Computed values

Formula	Symmetry	Case	Method	Result
orthorhombic CClF3	Cmc2_1	-	r2SCAN+rVV10	formation energy relative to the convex hull 19 meV atom⁻¹; cohesive energy Ec 3.92 eV/atom; crystallographic density Dx 2.28 g/cc
Fe-langasite Ba3Fe3NbSi2O14	-	neutral Ba vacancy, Ba-rich regime	r2SCAN+U	defect formation energy 10.15 eV
orthorhombic SrWO4	Cmc2_1	-	r2SCAN + spin-orbit coupling	valence-band spin splitting Δv 2 meV; conduction-band spin splitting Δc 59 meV; spin-splitting parameter α of the conduction band 0.46 eV Å
CaTiRh	P4/nmm	-	DFT (r2SCAN)	resistivity × MFP, worst axis 34.2 ×10⁻¹⁶ Ω m²
orthorhombic Al2In2N2PAs	Pmm2	+2% biaxial strain parallel to (100)	DFT (r2SCAN)	minimum optical phonon frequency ω_min at the Γ point (imaginary modes negative) 84.86 1/cm
cubic Laves phase LaIr2	-	(111) surface, outermost layer half a plane of Ir, subsurface La	DFT (r2SCAN)	Ir surface-atom displacement along the outward normal, referenced to the slab center -0.17 Å
orthorhombic NbV3Mn4	Pmmm	-	DFT (r2SCAN)	imaginary part of the interband dielectric function at 0.5 eV 52; imaginary part of the interband dielectric function at 0.75 eV 34; imaginary part of the interband dielectric function at 1 eV 26; imaginary part of the interband dielectric function at 1.25 eV 18; imaginary part of the interband dielectric function at 1.5 eV 18; imaginary part of the interband dielectric function at 2 eV 19
AuCu3-type YIn3	Pm-3m	(100) surface, outermost layer 2 In, subsurface YIn	DFT (r2SCAN)	work function 4.21 eV